First-principles data

K6LaSb3 (Cmc21); r²SCAN+rVV10; unit cell volume (40 atoms): 1544 Å³
monoclinic Ag7S5 (C2/m); r²SCAN; unit cell volume: 465.4 Å³; number of formula units Z: 2
rhombohedral Hf3Cr2C2N3 (R3m); MACE-MPA-0 (machine-learned potential); volume of the conventional unit cell (hexagonal axes): 318.6 Å³; number of atoms in the cell: 30; volume per atom: 10.62 Å³
trigonal Ti3CrAl2C2 (P3m1); SevenNet-0 (machine-learned potential); unit cell volume: 105.5 Å³; number of atoms in the cell: 8
tetragonal Cu2ZnSiTe4 (I-4); HSEsol; volume of the conventional unit cell (16 atoms): 416.0 Å³; volume per atom: 26.00 Å³
La2Pt3AgGe4 (P-4m2); r²SCAN; unit cell volume: 197.9 Å³; number of atoms in the cell: 10; volume per atom: 19.79 Å³
stephanite (Ag5SbS4); r²SCAN+D4; unit cell volume: 827.6 Å³; number of atoms in the cell: 40
orthorhombic ZrRhPdAg (Pmmm); GGA-PBEsol; unit cell volume (Z = 1): 63.54 Å³; volume per atom: 15.88 Å³
cubic YRhTe (F-43m); LDA; unit cell volume (Z = 4): 260.4 Å³
tetragonal Zr2AuAg (I4/mmm); LDA; unit cell volume: 146.3 Å³; number of atoms in the cell: 8
tetragonal InAlSb2 (I-42d); HSE; cell volume: 511.7 Å³; number of formula units Z: 4
monoclinic Pt2Ni3Al5 (C2/m); GGA-PBEsol; cell volume V: 257.0 Å³; number of formula units Z: 2
tetragonal BaMgTe2 (P4/mmm); LDA; unit-cell volume (Z = 1): 137.7 Å³; volume per atom: 34.43 Å³
tetragonal NbW2 (I4/mmm); r²SCAN; volume of the conventional unit cell (Z = 2): 99.05 Å³; volume per atom: 16.51 Å³
rhombohedral silicon carbide (R-3m); SevenNet-0 (machine-learned potential); unit cell volume (hexagonal axes): 128.3 Å³; number of formula units Z: 6
PtTeS (P3m1); rev-vdW-DF2; unit cell volume: 62.69 Å³; number of formula units Z: 1